First-principles data

glassy Ge33As25Te42 was studied in r2SCAN+rVV10 (remark: a learned potential made the glass), where its mass density (ρ) equals 5.284 g/cm^3, its E-modulus equals 27.347 GPa, its average atomic coordination equals 2.947, its avg. bond length equals 2.607 angstrom and its formation energy per atom (E_form) equals 0.078 eV per atom.